First-principles data

Q: What does r²SCAN give for potassium pentafluorodistannate(II) (space group No. 143)?
A: The cell volume (Z = 3) is 444.0 Å³.

Q: What does r²SCAN give for Zr₃Ti₆SbO₂₀ (space group No. 1)?
A: The cell volume is 652.8 Å³ and the number of formula units Z is 2.

Task: estimate the PBE result for rock-salt barium monoxide (space group No. 225).
Answer: unit cell volume (Z = 4) 177.0 Å³

Q: What does PBEsol give for Mo₃Co₃Ge₂Si (space group No. 174)?
A: The conventional cell volume (Z = 1) is 116.0 Å³.